[r²SCAN] K2ZnP4O12 in Cc, No. 9: maximum Pockels coefficient r_max = 1.16 pm/V, (n³r)_max = 4.45 pm/V, max. EO figure of merit n³r/ε_r (ε_r parallel to the field) = 0.49 pm/V